Calculated properties

Compound & Symmetry & System & Theory & Remark & Result \\
\hline
AA-stacked graphite (C) & - & neutral H interstitial, calculated in a cell of 72 atoms & HSE12s & doubtful: the moment doesn't fit the electron count, so bands are partly filled on this k-mesh & calculated gap between filled and empty levels 0.000 eV; net spin moment of the cell 2 μB; largest spin moment on one atom 0.376 μB \\
Sn5Ge5Si6 & P1 & neutral Ge vacancy (site 2 of 5), 32-atom cell & HSE06 & - & calculated gap between filled and empty levels 0.000 eV \\
chalcopyrite InCuTe$_2$ & - & Mo substitutional on In, 1 out of 8 & r2SCAN+rVV10 & - & calculated gap between filled and empty levels 0.140 eV \\
β-HgS & F$\bar{4}$3m & Ir substitutional on Hg, 1 out of 16 & r²SCAN & doubtful: the moment doesn't fit the electron count, so bands are partly filled on this k-mesh & calculated gap between filled and empty levels 0.000 eV \\
pilsenite (Bi4Te3) & R-3m & - & HISS & - & calculated gap between filled and empty levels 0.000 eV \\
VInO$_4$-V & - & Al substitutional on vanadium, 1 out of 4 & HISS & - & calculated gap between filled and empty levels 3.010 eV; net spin moment of the cell 2 μB; largest spin moment on one atom 0.846 μB \\
trigonal InSb$_2$Se$_3$ & P$\bar{3}$m1 & Pb substitutional on Sb (3-fold site), 1 out of 12 & HSE06+D3(BJ) & - & calculated gap between filled and empty levels 0.000 eV \\
Mg2CdZn3S6 & Cm & neutral Cd interstitial, 24-atom cell & DD-RSH-CAM & - & calculated gap between filled and empty levels 1.916 eV \\
Ti3Pt3GeSi2 & Imm2 & neutral Ge vacancy, 36-atom cell & BEEF-vdW & doubtful: the moment doesn't fit the electron count, so bands are partly filled on this k-mesh & calculated gap between filled and empty levels 0.000 eV \\
monoclinic ThK$_4$O$_4$ & C2/m & neutral O self-interstitial, calculated in a cell of 27 atoms & DD-RSH-CAM & - & calculated gap between filled and empty levels 1.023 eV; net spin moment of the cell 2 μB; largest spin moment on one atom 0.963 μB \\
monoclinic Ga$_5$N$_2$PAs$_2$ & Cm & neutral vacancy on the As sublattice (site 2 of 2), calculated in a cell of 30 atoms & B1WC & doubtful: the moment doesn't fit the electron count, so bands are partly filled on this k-mesh & calculated gap between filled and empty levels 0.000 eV; net spin moment of the cell 1.5 μB; largest spin moment on one atom 0.196 μB \\
CaMg5As4 & P-3m1 & Al substituting for Mg (site 1 of 3), 1 in 35 & DD-RSH-CAM & - & calculated gap between filled and empty levels 0.557 eV; net spin moment of the cell 1 μB; largest spin moment on one atom 0.231 μB \\